DFT results

HSE06 run on SrMn3InAl7Te16 (space group P1) finished: E(lowest non-FM order) − E(FM) = -4 meV per magnetic atom
r2SCAN+U run on CuAlCrO4 (space group C2/c) finished: E(lowest non-FM order) − E(FM) = -74 meV per magnetic atom